Calculated properties

Crystal, Symmetry, Theory, Result
monoclinic MgNi2O2(BO3), P2/m, r2SCAN, conventional cell volume 163.3 Å³; number of formula units Z 2
tetragonal CuMgZnAlTe4, I-4, r2SCAN, volume of the conventional unit cell 467.6 Å³; number of atoms in the cell 16; volume per atom 29.23 Å³
rhombohedral BaNiGa2, R-3m, r2SCAN, "unit cell volume (hexagonal axes, Z = 3) 271.7 Å³"
VCu3, Fm-3m, HSE06, cell volume (Z = 4) 194.1 Å³
orthorhombic Ta5NbW6, Immm, PET-MAD-S 1.6 (machine-learned potential), unit cell volume 404.9 Å³; number of atoms in the cell 24
monoclinic NaH2AsO4·H2O, P2_1/m, r2SCAN+rVV10, volume of the conventional unit cell (Z = 2) 220.7 Å³
trigonal ScTe2, P-3m1, r2SCAN, unit cell volume 93.84 Å³; number of formula units Z 1; volume per atom 31.28 Å³
Rb2GaH5, I4mm, HISS, conventional cell volume 291.1 Å³; number of formula units Z 2; volume per atom 18.20 Å³